DFT results

formula	symmetry	theory	result
SnAu5	R32, no. 155	MACE-MPA-0 (machine-learned potential)	volume of the unit cell (hexagonal axes, 18 atoms) 342.2 Å³
ordered AgInTe0.25Se1.75	P1, no. 1	MACE-MPA-0 (machine-learned potential)	volume of the unit cell 480.3 Å³; number of atoms in the cell 16; volume per atom 30.02 Å³